First-principles data

r2SCAN with HSE06 band edges run on cristobalite-type BAsO4 in No. 82, chlorine substitutional on oxygen (Cl_{O}) finished: trap level Et − Ev (+/-) = 4.24 eV, trap depth Ec − Et (+/-) = 2.62 eV
r2SCAN+U run on LiFe2GaRh2O8 (100) in No. 96 finished: surface ionisation energy = 5.1 eV